Simulation summary

Task: estimate the DD-RSH-CAM result for H_i in Ba4Ga2O7 (P21/c).
Answer: (+1/-1) defect level above the top of the valence band 4.64 eV and (+1/-1) defect level below the bottom of the conduction band 1.92 eV

Task: estimate the MS1 result for LaHBrI (R3m) (at 1 GPa).
Answer: theoretical energy gap 3.78 eV

Task: estimate the r2SCAN+rVV10 result for Sn6AsSe3S2 (C2/m).
Answer: interband ε_2 averaged over 800–2500 nm 14

Q: What does r²SCAN give for Ca2Mg2Al15 (R-3m)?
A: The electron population outside the atomic regions per formula unit is 0.05.